| compound | symmetry | functional | remark | magnetic moment per formula unit [μB] |
|---|---|---|---|---|
| Mo(O₂)F₅ | Immm, No. 71 | r²SCAN+rVV10 | - | 3.00 |
| BaCrSn2F8 | P-1 | r²SCAN+U+rVV10 | - | 0.00 |
| Li₄Cr₂O₅ | C2/m, No. 12 | DFT-r2SCAN | - | 0.00 |
| Li3Ni4FeO8 | P-1 | r²SCAN+U | the magnetic order is undecided | 5.00 |
| Fe₄O₅ | Cmcm, No. 63 | r²SCAN+D3 | - | 4.37 |
| SrPdF₅ | C2/c, No. 15 | DFT-r2SCAN | - | 0.00 |
| Gd₂Pt₃Ge₂ | Pbam, No. 55 | PBE+U | another spin order may be lower | 14.10 |
| Ru2B | Pnnm | DFT-PBE | - | 0.00 |